Nb3SeBr7 (space group P3m1, No. 156) by r2SCAN+rVV10 → me* 3.10 m₀
CsZnAlP2 (space group C2/m) by DFT (PBEsol) → me* 0.36 m₀